DFT-PBEsol run on In2Sb4O8BrCl in I4/mmm (remark: doubtful: the cell and its end members may not have kept one structure) finished: E_mix (ref. InSb2O4Br and InSb2O4Cl, both P4/mmm) = 1.894 meV atom⁻¹
rev-vdW-DF2 run on ilmenite-type CdSnO3 finished: V/N = 13 Å^3/atom
DFT-r2SCAN run on MgTiSiO5 in P1, #1 finished: formation energy per atom = -3.1 eV/atom
rVV10 run on 2H-NbTe2 in P6_3/mmc, #194 finished: electronic DOS in a window of about ±0.2 eV centered on the Fermi energy = 0.996 states/eV per atom
DFT-r2SCAN run on low quartz (SiO2), substitutional tin impurity at the silicon site adjacent to a substitutional germanium impurity at the silicon site (remark: the host may rearrange around Ge_Si–Sn_Si(-2); a lower state of Ge_Si–Sn_Si(-2) may be missing) finished: (−1/−2) level relative to the valence band maximum = 5.53 eV
optB86b-vdW run on Kr in P6_3/mmc, #194, at 3 GPa (remark: without LO-TO splitting) finished: maximum zone-center phonon frequency (no LO-TO splitting) = 109 1/cm
r²SCAN with independent particles and HSE06's gap, at long wavelengths run on Ba2TiOF6 in Cc, gap: own, wavelength: 589, thickness: 500 finished: zero-frequency IPA refractive index n(0) = 1.63, Δn(ω→0) in the IPA = 0.132
DFT-r2SCAN run on ZrZnInGa in Pmmm, #47 finished: maximum ρλ over the transport axes = 15.8 ×10⁻¹⁶ Ω m²
DFT-r2SCAN run on AgAl3 in Pmmn finished: bare Drude plasma energy = 8.18 eV, smallest eigenvalue of the unscreened plasma frequency tensor = 6.50 eV, ħω of the lowest plasmon = 15.57 eV, quasi-static Q_LSPR (−ε_1/ε_2) at 633 nm = 1.0, solar absorptance α_s (opaque) = 17 %, light transmittance τ_v of a 10 nm layer = 9 %
r²SCAN+rVV10 run on KNaBeBr4 in P2_1/m, #11 finished: electric field gradient V_zz at K = -0.76 ×10²¹ V/m², (V_xx − V_yy)/V_zz at the K site = 0.33, modulus of the potassium nuclear quadrupole coupling e²Qq/h = 1.11 MHz, maximum potassium nuclear quadrupole resonance (NQR) frequency = 0.565 MHz, electric field gradient V_zz at Na = 0.39 ×10²¹ V/m², (V_xx − V_yy)/V_zz at the Na site = 0.58
r²SCAN+rVV10 run on Ba8Rh2Ir in C2/m, #12 finished: Ba–Rh nearest-neighbor distance = 2.74 Å, Ba–Ir nearest-neighbor distance = 2.93 Å
DFT-r2SCAN run on Ir8Zn7B2 in I4/mmm, #139 finished: density = 15.13 g cm⁻³, energy above the convex hull of competing phases = 102 meV atom⁻¹, atomisation energy per atom = 4.85 eV/atom, N(E_F) = 0.25 per eV per atom
DFT (LDA) run on Mg2SnGeN4 in I-4, #82 finished: V/N = 13 Å^3/atom
DFT-r2SCAN run on PdIrTe3 in Cmc21, 193Ir Mössbauer spectrum finished: Ir Mössbauer shift δ (w.r.t. Ir metal) = -0.83 mm/s
derived from HSE06, and from the study of self-trapping (r²SCAN, with the carrier's self-interaction removed), with any spin-orbit correction run on hexagonal La2O2S in P-3m1, #164 finished: computed bandgap with any SOC correction, minus the depth of the hole polaron level = 3.37 eV
Stillinger-Weber (force field) run on Cd2Zn2S3Se in Cmm2, #35 finished: lowest zone-center optical phonon frequency (negative if imaginary) = 120.0 1/cm
r²SCAN+U run on lithiomarsturite (LiCa2Mn2Si5O14(OH)) finished: bulk elastic modulus = 101 GPa
r²SCAN+rVV10 run on PbSe3 in P21/m finished: E_above_hull = 93 meV atom⁻¹, atomisation energy per atom = 3.04 eV/atom, density = 6.25 g cm⁻³, energy of formation including the spin-orbit interaction = -0.198 eV/atom
HSE06 with spin–orbit coupling run on BaMg2P2 in P-3m1, #164 finished: conductivity-to-relaxation-time ratio (undoped, a direction, 900 K) = 0.00032 ×10¹⁸ per Ω m s, undoped conductivity σ along lattice vector c divided by scattering time τ at 900 K = 0.00012 ×10¹⁸ per Ω m s
DFT-HSE06 run on NaLiZrF6 in P312, #149 finished: elastic constant C33 = 38.34 GPa, elastic constant C44 = 15.58 GPa, Poisson's ratio (Hill) = 0.275, aggregate compressional wave velocity V_P = 4.085 km/s, S-wave velocity of the polycrystalline material = 2.277 km/s, Θ_D (elastic) = 315.4 K
DFT-r2SCAN run on La2Hf2O5Se2 in I4/mmm, #139, temp. 300 K finished: lattice thermal conductivity = 7.9 W/m-K, lattice thermal conductivity without isotope scattering = 8.0 W/m-K, lattice thermal conductivity of a polycrystal with 100 nm grains = 5.0 W/m-K, lattice thermal diffusivity = 4.2 mm²/s, ρc_v = 1.90 MJ/(m³ K), heat-capacity-weighted phonon–phonon linewidth in per cent of frequency = 1.6
DFT-r2SCAN run on PtSnSe in P213 finished: electron Fröhlich parameter α_e = 0.367, electron polaron binding energy E_p = 7.7 meV, electron-polaron mass m_pol = 1.5 mₑ, Fröhlich α (holes) = 0.177, hole polaron binding energy = 3.7 meV, hole-polaron mass m_pol = 0.32 mₑ
r²SCAN+rVV10 run on Hg2I3Br in Cm finished: density = 6.36 g cm⁻³, energy above the convex hull of competing phases = 4 meV atom⁻¹, atomisation energy per atom = 1.60 eV/atom
r²SCAN+rVV10 run on rock-salt RbH finished: bulk/shear modulus ratio = 1.43, longitudinal speed of sound = 3.01 km/s, shear sound velocity = 1.81 km/s, Debye-averaged speed of sound = 2.00 km/s, Θ_D = 201 K, minimum lattice thermal conductivity = 0.42 W/m-K